Computed values

1. BaPtSb (P-6m2): anisotropic Eliashberg theory in PBEsol, with spin-orbit coupling T_c (anisotropic Eliashberg + SOC) 3.7 K